Calculated properties

## La2 O6 Sc1 Y1 [P4/mmm, No. 123]
PET-OMat-S (machine-learned potential) results
unit cell volume: 148.1 Å³
number of formula units Z: 1

## monoclinic NbTe2 [C2/m]
optB86b-vdW results
unit cell volume: 471.2 Å³
number of formula units Z: 6
volume per atom: 26.18 Å³

## Cu1 Ga1 Ir1 Pt1 [F-43m, No. 216]
DFT-LDA results
cell volume (Z = 4): 210.6 Å³
volume per atom: 13.16 Å³

## Al2 Fe1 Ni9 [P4/mmm, No. 123]
r²SCAN results
cell volume: 131.2 Å³
number of formula units Z: 1
volume per atom: 10.93 Å³

## Gd1 Pt2 Si2 [P4/nmm, No. 129]
r²SCAN results
unit-cell volume: 173.2 Å³
number of atoms in the cell: 10
volume per atom: 17.32 Å³

## Be3 Hg5 S7 Se1 [P3m1, No. 156]
PET-OMat-S (machine-learned potential) results
unit cell volume (Z = 1): 356.9 Å³
volume per atom: 22.30 Å³

## Ba3Er2P4S16 [Pbcn]
r2SCAN0 results
conventional cell volume (Z = 4): 2505 Å³

## KLiIBr [Cm]
PET-MAD-S 1.6 (machine-learned potential) results
volume of the conventional unit cell: 248.3 Å³
number of atoms in the cell: 8

## Co2 Nd3 Si3 [Cmcm, No. 63]
GGA-PBE results
cell volume (32 atoms): 640.6 Å³
volume per atom: 20.02 Å³

## Hg1 Se1 Sn3 Te3 [Amm2, No. 38]
GGA-PBEsol results
unit cell volume (16 atoms): 472.3 Å³
volume per atom: 29.52 Å³

## Ga5 Ge1 Pt3 [C2/c, No. 15]
r²SCAN results
unit cell volume (36 atoms): 630.0 Å³
volume per atom: 17.50 Å³

## Pb6 S5 [C2/m, No. 12]
PET-OMat-S (machine-learned potential) results
cell volume (22 atoms): 620.5 Å³
volume per atom: 28.21 Å³

## Nb1 O4 Sc1 [P-4m2, No. 115]
PET-OMat-S+D3(BJ) (machine-learned potential) results
volume of the conventional unit cell: 64.42 Å³
number of formula units Z: 1

## C1 N1 Ti4 [I-4m2, No. 119]
PET-MAD-S 1.6 (machine-learned potential) results
unit-cell volume (12 atoms): 155.3 Å³

## Ga2 O5 Zn2 [R3m, No. 160]
r²SCAN results
unit cell volume (hexagonal axes, 27 atoms): 295.1 Å³

## P1 Ru1 S1 [P2<sub>1</sub>/c, No. 14]
r2SCAN+rVV10 results
cell volume V (Z = 4): 181.2 Å³

## Al3 Ga1 Sb4 [R3m, No. 160]
GGA-PBE results
unit cell volume (hexagonal axes): 724.7 Å³
number of atoms in the cell: 24

## Mg1 Pb1 S1 Se1 [C2/m, No. 12]
HISS results
unit cell volume: 371.4 Å³
number of formula units Z: 4
volume per atom: 23.21 Å³

## Bi2 Cs1 Cu1 K4 [R-3m, No. 166]
PBEsol+D3(BJ) results
conventional cell volume (hexagonal axes): 836.9 Å³
number of formula units Z: 3

## Au2 Ca1 Mg1 Sn1 [I-4m2, No. 119]
GGA-PBEsol results
volume of the unit cell (10 atoms): 225.7 Å³

## Br [R-3m, No. 166]
rVV10 results
cell volume (hexagonal axes, 6 atoms): 202.1 Å³

## Ag1 In2 Sb1 Sn2 [P-6m2, No. 187]
PET-OMat-S (machine-learned potential) results
unit cell volume (6 atoms): 158.0 Å³

## In1 O12 Sc6 Y1 [R-3, No. 148]
HSEsol results
cell volume V (hexagonal axes): 730.3 Å³
number of atoms in the cell: 60

## Ir2 Te6 W1 [P-1, No. 2]
r2SCAN+rVV10 results
cell volume: 456.7 Å³
number of formula units Z: 2
volume per atom: 25.37 Å³

## Co1 Ir3 [Pm-3m, No. 221]
PET-OMat-S (machine-learned potential) results
cell volume: 54.60 Å³
number of atoms in the cell: 4

## Br6 K1 Pb1 Tl1 [P312, No. 149]
r2SCAN+rVV10 results
volume of the unit cell: 328.7 Å³
number of atoms in the cell: 9

## N3 Sc1 W1 [P2<sub>1</sub>/m, No. 11]
MACE-MPA-0 (machine-learned potential) results
unit cell volume (10 atoms): 138.2 Å³

## Al1 Ca1 F6 Li1 [P312, No. 149]
SevenNet-l3i5 (machine-learned potential) results
unit-cell volume (Z = 1): 109.0 Å³

## Ti2MnCo2Sb3 [P3m1]
r²SCAN results
cell volume (Z = 1): 147.1 Å³

## C6H12N2Te4 [P-1]
HSE06+D3 results
unit cell volume (Z = 1): 322.3 Å³
volume per atom: 13.43 Å³

## B1 Mo1 [Fm-3m, No. 225]
r²SCAN results
cell volume V: 88.00 Å³
number of formula units Z: 4

## Al1 Fe1 Mn1 Ru1 [F-43m, No. 216]
MACE-MPA-0 (machine-learned potential) results
remark: not the ground state
volume of the unit cell: 205.9 Å³
number of atoms in the cell: 16